{"formula": "AlB3N4", "sg": "P-43m", "xc": "GGA-PBE", "conventional cell volume (Z = 1) [Å³]": 56.61}
{"formula": "TaSiC2", "sg": "P6_3mc", "xc": "GGA-PBE", "conventional cell volume [Å³]": 99.79, "number of atoms in the cell": 8}
{"formula": "Mo3ReS8 (molybdenum rhenium sulfide)", "sg": "Pmm2", "xc": "GFN1-xTB (tight binding)", "remark": "doubtful: it relaxed to a cell whose proportions differ from the given one's by over 8%", "conventional cell volume (Z = 1) [Å³]": 212.8, "volume per atom [Å³]": 17.74}
{"formula": "orthorhombic sodium tantalate", "sg": "Pnma", "xc": "r²SCAN", "conventional cell volume [Å³]": 234.0, "number of atoms in the cell": 20}
{"formula": "intermetallic Sc9V4Fe", "sg": "P6_3/mmc", "xc": "GGA-PBE", "conventional cell volume (Z = 2) [Å³]": 565.3}
{"formula": "ZB gallium arsenide", "xc": "r²SCAN", "conventional cell volume [Å³]": 182.2, "number of formula units Z": 4}
{"formula": "lanthanum titanium oxynitride", "sg": "P2_12_12_1", "xc": "HSE06+D3", "conventional cell volume (Z = 4) [Å³]": 237.0}
{"formula": "intermetallic Sr2Cu2Ga", "sg": "Immm", "xc": "PET-OMAD-S (machine-learned potential)", "conventional cell volume (10 atoms) [Å³]": 233.7}
{"formula": "Nb2Sn3SSe9", "sg": "P3m1", "xc": "rev-vdW-DF2", "conventional cell volume [Å³]": 360.3, "number of atoms in the cell": 15}
{"formula": "Cu2GeSnO4", "sg": "P4mm", "xc": "vdW-DF-C09", "conventional cell volume [Å³]": 106.5, "number of formula units Z": 1, "volume per atom [Å³]": 13.31}
{"formula": "intermetallic RuCoPtPd", "sg": "Pmmm", "xc": "PET-OMat-S (machine-learned potential)", "conventional cell volume [Å³]": 56.08, "number of formula units Z": 1}
{"formula": "Hg4ZnAs2Cl4", "sg": "I-4", "xc": "r2SCAN+rVV10", "conventional cell volume (22 atoms) [Å³]": 718.1, "volume per atom [Å³]": 32.64}
{"formula": "BaFe2ZrO6 (barium iron zirconium oxide)", "sg": "R3", "xc": "GGA-PBEsol", "conventional cell volume (hexagonal axes) [Å³]": 362.8, "number of atoms in the cell": 30, "volume per atom [Å³]": 12.09}
{"formula": "ordered In0.5Ga0.5S0.5Se0.5", "sg": "P-6m2", "xc": "MACE-MPA-0+D3(BJ) (machine-learned potential)", "conventional cell volume [Å³]": 207.9, "number of atoms in the cell": 8, "volume per atom [Å³]": 25.98}
{"formula": "RhCo3Ni2Pt6", "sg": "I4/mmm", "xc": "HISS", "remark": "doubtful: the cell isn't fully relaxed", "conventional cell volume (24 atoms) [Å³]": 337.7}
{"formula": "CsPd5BiS2 (cesium palladium bismuth sulfide)", "sg": "P4/mmm", "xc": "r2SCAN+rVV10", "conventional cell volume [Å³]": 182.7, "number of formula units Z": 1}
{"formula": "Ta2TiVO8 (tantalum titanium vanadium oxide)", "sg": "Imm2", "xc": "GGA-PBE", "conventional cell volume [Å³]": 273.7, "number of atoms in the cell": 24, "volume per atom [Å³]": 11.40}
{"formula": "WC-type tantalum nitride", "xc": "MACE-MPA-0 (machine-learned potential)", "conventional cell volume (Z = 1) [Å³]": 21.71}
{"formula": "NaLaZr2O6", "sg": "Amm2", "xc": "vdW-DF-cx", "conventional cell volume [Å³]": 278.5, "number of atoms in the cell": 20}
{"formula": "WMo3Se4S4", "sg": "P3m1", "xc": "r2SCAN+rVV10", "conventional cell volume (12 atoms) [Å³]": 231.8, "volume per atom [Å³]": 19.32}
{"formula": "rorisite (CaFCl)", "xc": "PET-MAD-S 1.6 (machine-learned potential)", "conventional cell volume (Z = 2) [Å³]": 103.0}
{"formula": "GdRh3Si2 (gadolinium rhodium silicide)", "sg": "Imma", "xc": "GGA-PBE", "conventional cell volume (24 atoms) [Å³]": 386.9}
{"formula": "YInGaSb3", "sg": "C2/m", "xc": "PET-OMat-S (machine-learned potential)", "conventional cell volume [Å³]": 658.0, "number of formula units Z": 4}
{"formula": "Pb3Zn2Te5 (lead zinc telluride)", "sg": "I-4m2", "xc": "GGA-PBEsol", "conventional cell volume [Å³]": 752.9, "number of formula units Z": 2}
{"formula": "cubic RbClO4", "sg": "F-43m", "xc": "r²SCAN", "conventional cell volume (Z = 4) [Å³]": 440.9}
{"formula": "Y3GeC", "sg": "Pm-3m", "xc": "rSCAN", "conventional cell volume [Å³]": 110.8, "number of atoms in the cell": 5, "volume per atom [Å³]": 22.17}
{"formula": "Bi6UO12 (bismuth uranium oxide)", "sg": "R-3", "xc": "r²SCAN", "conventional cell volume (hexagonal axes) [Å³]": 936.5, "number of formula units Z": 3}
{"formula": "CuHfSnO5 (copper hafnium tin oxide)", "sg": "Cmc2_1", "xc": "r2SCAN+rVV10", "conventional cell volume [Å³]": 420.2, "number of formula units Z": 4, "volume per atom [Å³]": 13.13}
{"formula": "MgRhH (magnesium rhodium hydride)", "sg": "P4/mmm", "xc": "r²SCAN", "conventional cell volume (3 atoms) [Å³]": 32.97}
{"formula": "LiMn2AsO6", "sg": "R3", "xc": "r2SCAN+U", "conventional cell volume (hexagonal axes) [Å³]": 297.9, "number of atoms in the cell": 30}
{"formula": "WO3", "sg": "P21/c", "xc": "r2SCAN+U", "conventional cell volume [Å³]": 529.9, "number of atoms in the cell": 32}
{"formula": "Zn3Hg3Se5Te", "sg": "C2/m", "xc": "r²SCAN", "conventional cell volume (24 atoms) [Å³]": 552.0, "volume per atom [Å³]": 23.00}